Formula  Symmetry  Case  Theory  Remark  Result
strontium pyrovanadate  C2/m  Ni atom occupying a vanadium lattice site ($\mathrm{Ni_{V}}$)  r2SCAN with HSE06 band edges  -  transition level above valence band (+2/+1) 0.89 eV; transition level below conduction band (+2/+1) 4.01 eV; transition level above valence band (+1/0) 0.98 eV; transition level below conduction band (+1/0) 3.92 eV; transition level above valence band (0/-1) 2.23 eV; transition level below conduction band (0/-1) 2.67 eV
TlOsF6  R-3m  -  DFT-r2SCAN  -  mean spins with what they induce (Os) 3 μB
Y$_{6}$GeSe$_{5}$  C2/m  -  DFT-r2SCAN  -  states at the Fermi level 0.40 per eV per atom
C15 HfMo$_{2}$ (111)/cubic MgAu (111) interface  -  -  r2SCAN+rVV10  -  work of separation 3.47 J/m²; shortest distance across 2.76 Å; contact potential 0.374 eV
Fm-3m Cu(111) on F-43m InAs(110), fit 2  -  -  r2SCAN+rVV10  this method failed a lab check: work of separation  work of separation 1.53 J/m²
KSnAsTe$_{3}$  P2$_{1}$/m  -  r2SCAN+rVV10  -  field gradient Vzz (K) -0.83 ×10²¹ V/m²; field gradient's asymmetry (K) 0.15; quadrupole coupling size (K) 1.21 MHz; highest NQR line (K) 0.609 MHz; field gradient Vzz (Sn) -9.19 ×10²¹ V/m²; field gradient's asymmetry (Sn) 0.25
ordered Mg$_{0.5}$Zn$_{0.5}$Se  Pmc2$_{1}$  -  PET-OMAD-S (machine-learned potential)  -  shear modulus (Hill average) 18.17 GPa; Young's modulus (Hill average) 48.94 GPa; Poisson's ratio (Hill average) 0.347; longitudinal speed of sound in a polycrystal 4.278 km/s; transverse speed of sound in a polycrystal 2.070 km/s; elastic Debye temperature 239.3 K
AuGeP  C2  (001)-oriented surface, Ge termination above Au  DFT-r2SCAN  -  outer atoms move out from slab middle (Ge) -0.32 Å